- melt-quenched amorphous In21.4Sn15.5O63.1: r2SCAN+rVV10 (remark: a learned potential made the glass) vibrational entropy at 300 K 2.55 k_B per atom, zero-point energy 64.0 meV/atom
- MgSi2B12 in Pnma: DFT (r2SCAN) isochoric heat capacity (50 K) 6 J/(mol K), isochoric heat capacity (100 K) 32 J/(mol K), isochoric heat capacity (200 K) 114 J/(mol K), isochoric heat capacity (298 K) 190 J/(mol K), isochoric heat capacity (600 K) 306 J/(mol K), isochoric heat capacity (1000 K) 346 J/(mol K)
- V5Te4 in I4/m, at 3 GPa: PBEsol+DMFT electronic heat capacity coefficient γ 67.347 mJ/(mol K²)
- AgRh2Si in P4/mmm: DFT (r2SCAN) energy above hull 80 meV/atom, cohesive energy 5.09 eV/atom, states at Fermi level 0.46 per eV per atom, unenhanced Sommerfeld coefficient 4.32 mJ/(mol K²), density 10.09 g/cm³
- Au2Sb in Cmcm: DFT (r2SCAN) energy above hull 71 meV/atom, cohesive energy 3.09 eV/atom, states at Fermi level 0.38 per eV per atom, unenhanced Sommerfeld coefficient 2.70 mJ/(mol K²), density 13.71 g/cm³, formation energy with spin-orbit coupling 0.046 eV/atom
- Ti2HfSe in Cmcm: DFT (r2SCAN) energy above hull 0.0 meV/atom, cohesive energy 5.29 eV/atom, states at Fermi level 0.57 per eV per atom, unenhanced Sommerfeld coefficient 5.40 mJ/(mol K²), density 8.44 g/cm³, formation energy with spin-orbit coupling -0.728 eV/atom
- Ir2Cu2Zn3 in P-1: DFT (r2SCAN) energy above hull 89 meV/atom, cohesive energy 3.89 eV/atom, states at Fermi level 0.45 per eV per atom, unenhanced Sommerfeld coefficient 7.35 mJ/(mol K²), density 12.7 g/cm³, formation energy with spin-orbit coupling -0.109 eV/atom
- calcium oxide (CaO) in P63/mmc: PET-OMAD-S (machine-learned potential) entropy at 298.15 K 40.96 J/(mol K) [measured: CaO (Fm-3m): standard entropy = 9.5 cal/(mol K) (298 K, heat capacity measurements)]